r²SCAN+rVV10 shifted to the HSE06 gap run on RbTl2TaSe4 in I-42m finished: no(589 nm) = 2.83, n (E ∥ c, λ = 589 nm) = 2.54
rVV10 run on Cr3Si-type Nb3Al, -1.5% uniaxial strain along [001], other dimensions held finished: electronic DOS in a window of about ±0.2 eV centered on the Fermi energy = 1.478 states/eV per atom